Calculated properties

Compound; Case; Functional; Wire-grid extinction ratio at 355 nm [dB]; Wire-grid transmittance at 355 nm [%]
orthorhombic SrTcO₃; gap: HSE06, wavelength: 355, period: 100, width: 30, height: 150; Meep, on r2SCAN with the gap of HSE06; 31.8; 63